r2SCAN+rVV10 gives C$_{4}$H$_{4}$N$_{2}$S$_{2}$ (P2$_{1}$/c, No. 14) a density-of-states mass of conduction electrons of 6.2 m_e, an electron effective density of states (Nc) at 300 K of 3.9e+20 cm^-3, an energy difference between the first and second conduction bands of 0.00 eV, a hole effective mass m$_{p}$* of 7.6 m_e, a hole density-of-states effective mass of 15 m_e and an effective valence band density of states (300 K) of 1.5e+21 cm^-3.